First-principles data

| Compound | Symmetry | Case | Theory | Result |
|---|---|---|---|---|
| AgTaS3 | No. 63 | - | DFT-r2SCAN | rms displacement at 298 K (S, a) 0.078 Å; rms displacement at 298 K (S, b) 0.085 Å; rms displacement at 298 K (S, c) 0.071 Å |
| Li3CaLuSiN4 | C2/m | - | DFT-r2SCAN | volume 11 Å³ per atom |
| B2 IrGa | - | (110) facet, IrGa-terminated, with IrGa beneath | DFT-r2SCAN | outer atoms move out from slab middle (Ir) -0.13 Å; outer atoms move out from slab middle (Ga) 0.22 Å |
| C12H16INO2S | P21 | - | r2SCAN+rVV10 | mean electron effective mass 3.50 electron masses |